{"formula": "orthorhombic Cs2MgICl3", "sg": "No. 71", "xc": "EV93", "average electronic part of the relative permittivity": 2.679, "mean long-wavelength refractive index": 1.637}